* A-type Ce2O3, (11-20) plane strained biaxially by -3%: DFT-PBEsol out-of-plane strain ε_⊥ for the (11-20) orientation 3.035 %
* hexagonal niobium telluride (NbTe) in P63/mmc, (11-20) plane strained biaxially by -1%: DFT-r2SCAN out-of-plane strain ε_⊥ for the (11-20) orientation 0.913 %